Simulation summary

crystal; space group; case; theory; remark; result
La3YMg2Te2Se6; No. 14; calcium substitutional on lanthanum; r²SCAN, against HSE06's band edges; -; "donor level below the CBM 2.42 eV; acceptor level above the VBM 0.14 eV; energy separation between the deepest defect level and the nearest band edge 0.14 eV"
bismuth metasilicate (Bi2SiO5); No. 36; lead substitutional on bismuth; r²SCAN, against HSE06's band edges; -; "donor level below the CBM 3.05 eV; energy separation between the deepest defect level and the nearest band edge 1.09 eV; acceptor level above the VBM 1.09 eV"
hafnium titanate (HfTiO4); No. 13; interstitial hydrogen atom; r²SCAN, against HSE06's band edges; -; "donor level below the CBM 0.86 eV; acceptor level above the VBM 4.35 eV; energy separation between the deepest defect level and the nearest band edge 0.86 eV; formation energy of interstitial H⁺ with the Fermi level at the valence band maximum (H2 gas reference) -2.36 eV"
orthorhombic silicon diarsenide; -; interstitial hydrogen atom; r²SCAN+rVV10, against HSE06's band edges; -; "donor level below the CBM 0.75 eV; acceptor level above the VBM 0.75 eV; energy separation between the deepest defect level and the nearest band edge 0.75 eV; E_f(H_i⁺, EF = E_VBM) 0.93 eV"
Mg2CdSeS2; No. 36; phosphorus substitutional on sulfur; r²SCAN+rVV10, against HSE06's band edges; -; "donor level below the CBM 2.37 eV; acceptor level above the VBM 1.45 eV; energy separation between the deepest defect level and the nearest band edge 1.45 eV"
La3Sb5O12; No. 217; calcium substitutional on antimony; r²SCAN, against HSE06's band edges; -; "donor level below the CBM 2.98 eV; acceptor level above the VBM 1.33 eV"
SrCa2O3; No. 164; interstitial magnesium atom; a hydrogen-like model (on r²SCAN's band mass); a hydrogen-like estimate; "donor level below the CBM 0.03 eV; energy separation between the deepest defect level and the nearest band edge 0.13 eV"
MgIn2SnAs4; No. 121; cobalt substitutional on tin; r²SCAN+rVV10, against HSE06's band edges; -; "donor level below the CBM 0.79 eV; acceptor level above the VBM 0.36 eV; energy separation between the deepest defect level and the nearest band edge 0.36 eV; defect emission peak energy 0.42 eV; classical barrier for nonradiative carrier capture 0.33 eV"